First-principles data

When Ca<sub>4</sub>Ag<sub>3</sub>AuAs<sub>4</sub> in Imm2 is calculated with DFT (LDA), the density of electronic states g(E) within roughly 0.4 eV on either side of the Fermi level is 0.099 states/eV per atom. We ran r2SCAN + spin-orbit coupling on AgFe<sub>2</sub>S<sub>3</sub> in P2<sub>1</sub>/c and found that its magnetocrystalline anisotropy K is 1.01 MJ/m³ and its magnetocrystalline anisotropy (MCA) is 0.39 meV per magnetic atom. We ran DFT (r2SCAN) on Rb2ZnSnSe4 in Fddd and found that its D<sub>calc</sub> is 4.14 g/cc, its formation energy with respect to competing phases is 23 meV/atom and its atomisation energy per atom is 3.04 eV per atom. When Cs<sub>3</sub>Sb<sub>2</sub> in C2/c is calculated with r2SCAN+rVV10, the volume per atom is 48.1 Å3/atom. We ran DFT (r2SCAN) on the (10-2) Pb<sub>2</sub>NbO<sub>2</sub>(SeO<sub>3</sub>)<sub>2</sub>Cl surface in P2<sub>1</sub> (terminated by O (out of OSe), with Se (out of OSe) and O beneath, from the bulk band edges) and found that its E<sub>vac</sub> − E<sub>VBM</sub> is 6.97 eV. We ran DFT (r2SCAN) on the (112) kesterite Ag<sub>2</sub>ZnSiS<sub>4</sub> surface and found that its surface energy γ is 0.55 J m-2. We ran r2SCAN+rVV10 shifted to the HSE06 gap on BaLaBi<sub>2</sub>S<sub>6</sub> in P2<sub>1</sub>/c and found that its computed absorption onset energy minus bandgap is 0.61 eV, its direct absorption onset at α = 10 μm⁻¹ is 2.75 eV, its direct absorption coefficient at 589 nm is 2.7 per μm and its ideal solar conversion efficiency of a 0.5 micron thick PV cell without phonon-assisted absorption is 14.4 %. We ran DFT (r2SCAN) on sodium zinc orthophosphate in P2<sub>1</sub>/c (T/K = 300) and found that its 50% thermal conductivity accumulation frequency at 100 nm grain size is 47 cm⁻¹. When B<sub>5</sub>PAs<sub>3</sub>Sb in R3m is calculated with DFT (PBEsol), the total (electronic + ionic) dielectric constant is 10.4. When Tl<sub>4</sub>UO<sub>2</sub>(CO<sub>3</sub>)<sub>3</sub> in C2/c is calculated with DFT (r2SCAN), the r2SCAN gap without SOC is 2.11 eV. We ran r2SCAN+U on CuNiF5 in P-1 and found that its bulk modulus B is 49 GPa. When Ir<sub>2</sub>SnPb<sub>3</sub> in Pn-3m is calculated with PET-MAD-S 1.6 (machine-learned potential), the enthalpy of formation is -0.01 eV per atom.